Formula  Space group  Theory  Remark  Result
Lu2CoGa8  P4/mmm  MACE-MPA-0 (machine-learned potential)  -  unit cell volume (11 atoms) 193.5 Å³; volume per atom 17.59 Å³
SrBaAs2  P-62m, No. 189  r2SCAN+rVV10  -  cell volume V 399.1 Å³; number of formula units Z 3
V3Nb3Sb2  R32, No. 155  DFT-r2SCAN  -  unit-cell volume (hexagonal axes, Z = 3) 400.6 Å³
PbFeBa2O6  Fm-3m, No. 225  DFT-r2SCAN  not the ground state  cell volume 554.5 Å³; number of atoms in the cell 40
Sn2Pb8Se6TeS3  Pm, No. 6  DFT-PBEsol  -  unit cell volume (20 atoms) 553.1 Å³
In2PdAgZr2Mg2  P-4m2, No. 115  DFT-PBEsol  -  volume of the conventional unit cell (Z = 1) 155.3 Å³
LiZnP  F-43m  LAK  -  unit cell volume (Z = 4) 191.6 Å³
Nb4Ru5Ag  C2/m  BEEF-vdW  -  unit cell volume 322.1 Å³; number of formula units Z 2; volume per atom 16.11 Å³